Simulation summary

Task: estimate the r²SCAN+rVV10 result for the rhodium(111)/antimony telluride (0001) interface.
Answer: shortest nearest-neighbour distance across the interface 2.49 angstrom and dipole-induced potential shift at the interface 0.59 eV

Q: What does hybrid DFT (HSE06) give for a N-for-Se substitution in AgCuCdSiSe4 (I-4, #82) (remark: further charges may be stable)?
A: The (0/1-) defect level above the top of the valence band is 0.34 eV and the (0/1-) defect level below the bottom of the conduction band is 1.03 eV.

Q: What does GAM give for MgCdHg4Te6 (P3m1, #156)?
A: The lowest q = 0 optical phonon frequency ν_opt (minus sign if imaginary) is 15.07 cm-1.

Q: What does r²SCAN with HSE06 band edges give for interstitial H in chalcopyrite BeSnAs2?
A: The zero-phonon line energy E_ZPL for capture of an electron by the defect with charge 0 is 0.85 eV, the relaxation energy for electron capture in charge state 0 is 0.25 eV, the average vibrational quantum for electron capture by a centre of charge 0 is 103 meV, the classical activation energy for non-radiative electron capture by a centre of charge 0 is 0.37 eV, the vertical emission energy for radiative electron capture by the 0 state is 0.60 eV and the FWHM at 300 K of the luminescence from electron capture by a centre of charge 0 is 0.39 eV.

Q: What does DFT (r2SCAN) give for Ti3PdPt2 (Cmmm, #65)?
A: The density of states at the Fermi energy including spin-orbit interaction is 0.67 per eV per atom.

Task: estimate the r²SCAN+U result for Ba3Fe2WO9 (P6_3mc, #186).
Answer: G 62.1 GPa, Young's modulus 161 GPa, Poisson's ratio 0.29, density ρ 6.90 g/cm^3, modulus of hydrostatic compression 129 GPa and elastic anisotropy index Aᵁ 0.28

Q: What does HSE06+D3 give for cubic VO?
A: The spin contribution to the V magnetic moment is 2.11 μB.

Task: estimate the r²SCAN+rVV10 result for the lanthanum stannate (100)/potassium fluoride (100) interface.
Answer: shortest nearest-neighbour distance across the interface 2.08 angstrom